DFT results

Q: What does DFT-PBEsol give for Sn substituting for Si (site 6 of 7) in Si7C3Ge4 (space group P1) (1 in 14)?
A: The substitution energy is 0.6 eV.

Q: What does DFT (r2SCAN) give for Ti3Ba4O10 (space group Fmm2)?
A: The energy above hull is 3 meV/atom, the cohesive energy is 6.33 eV/atom and the density is 5.95 g/cm³.

Task: estimate the DFT (r2SCAN) result for CoV2Ti (space group Immm).
Answer: permittivity at 633 nm (ε1) 1.7 and permittivity at 633 nm (ε2) 31

Q: What does DFT (r2SCAN) give for SnAl2MgSr (space group Imm2)?
A: The field gradient Vzz (Sr) is 2.32 ×10²¹ V/m², the field gradient's asymmetry (Sr) is 0.12, the quadrupole coupling size (Sr) is 17.1 MHz, the highest NQR line (Sr) is 2.85 MHz, the field gradient Vzz (Mg) is -0.85 ×10²¹ V/m² and the field gradient's asymmetry (Mg) is 0.61.

Q: What does r2SCAN+rVV10 give for C2/m Hf2Te(001) on Cmcm InPO4(001)?
A: The shortest distance across is 1.97 Å and the interface dipole is -2.43 eV.

Q: What does DFT (r2SCAN) give for Y3Zn3Al8 (space group Immm)?
A: The energy of formation is -0.4 eV per atom.

Q: What does r2SCAN+rVV10 shifted to the HSE06 gap give for ThAg2Br8 (space group C2/m)?
A: The computed onset above band gap is 0.00 eV, the onset of direct absorption at 10 per μm is 2.97 eV, the direct absorption at 589 nm is 0.00 per μm and the efficiency of an ideal solar cell 0.5 μm thick by direct absorption is 8.4 %.

Q: What does hybrid DFT (HSE06) give for ZrVSb (space group I4/mmm) (remark: without LO-TO splitting)?
A: The top optical phonon is 295 cm⁻¹.

Q: What does r2SCAN+rVV10 give for HgO2 (space group C2/m)?
A: The energy above hull is 320 meV/atom, the cohesive energy is 2.15 eV/atom, the density is 9.04 g/cm³ and the formation energy with spin-orbit coupling is 0.003 eV/atom.

Task: estimate the DFT (r2SCAN) result for PbRh2Cr (space group I4/mmm) (-1% biaxial strain parallel to (001)).
Answer: net moment 0.0 μB per atom

Q: What does HSE12 give for a Ti dopant on a Ta site (TiTa) in Al2RhTa (space group P4/mmm) (1-in-8 replacement)?
A: The density of states within about 0.4 eV of the Fermi level is 0.215 states/eV per atom.

Q: What does DFT (r2SCAN) give for BiPd6Ca12 (space group Im-3)?
A: The interband ε2 (0.5 eV) is 67, the interband ε2 (0.75 eV) is 50, the interband ε2 (1 eV) is 28, the interband ε2 (1.25 eV) is 17, the interband ε2 (1.5 eV) is 14 and the interband ε2 (2 eV) is 9.7.

Q: What does r2SCAN+rVV10 give for CuCeNa2Cl8 (space group P-1)?
A: The net moment is 0.0 μB per atom.

Q: What does DFT (r2SCAN) give for Np2PtRbS4 (space group Cmcm)?
A: The spin polarisation of current is 20 %.

Q: What does DFT (r2SCAN) give for ZrAg3Cl2F6 (space group C2/m)?
A: The nearest neighbours (Zr–F) is 2.02 Å, the nearest neighbours (Ag–F) is 2.42 Å and the nearest neighbours (Ag–Cl) is 2.47 Å.

Q: What does RPA, on RPBE's structures give for a (110)-oriented In3Rh4Nb surface (space group Im-3m) (sites: 1)?
A: The adsorption energy of O in the RPA is -1.18 eV, the adsorption energy of OH in the RPA is -1.18 eV and the adsorption energy of O less that of OH in the RPA is 0.00 eV.

Task: estimate the hybrid DFT (HSE06) result for PtTi3Si4 (space group Pm).
Answer: density of states within about 0.4 eV of the Fermi level 0.418 states/eV per atom

Q: What does SevenNet-0 (machine-learned potential) give for Fe3Ni2Co (space group C2/m)?
A: The energy of formation is 0.0 eV per atom.

Task: estimate the Meep, on r2SCAN result for Cu4Nb5Si4 (space group I4/m).
Answer: wire-grid extinction ratio at 365 nm 33.5 dB and wire-grid transmittance at 365 nm 65 %

Task: estimate the hybrid DFT (HSE06) result for GaMn2W (space group Fm-3m) (remark: doubtful: the run may have ended in a false, metastable or unconverged electronic or spin state).
Answer: net moment 0.2 μB per atom

Q: What does DFT (r2SCAN) give for Ca7Ag3N2 (space group Cmmm)?
A: The energy of formation is -0.6 eV per atom.

Q: What does r2SCAN+rVV10 give for C5H9N2O8Yb (space group C2221)?
A: The nearest neighbours (N–H) is 1.02 Å, the nearest neighbours (H–C) is 1.09 Å, the nearest neighbours (C–O) is 1.25 Å and the nearest neighbours (Yb–O) is 2.25 Å.

Q: What does r2SCAN with HSE06 band edges give for a native O interstitial (O_{i}) in Ga2CuAgO4 (space group P-6m2) (at the chemical potential limit most favorable to the defect)?
A: The formation energy with Fermi level at valence band top (charge +1) is 0.67 eV, the formation energy with Fermi level at valence band top (charge 0) is 1.39 eV and the formation energy with Fermi level at valence band top (charge -2) is 5.64 eV.

Q: What does DFT-PBEsol give for GaPt2CaSi (space group I4mm)?
A: The resistivity times mean free path, ρλ (along c) is 15.79 10⁻¹⁶ Ω m².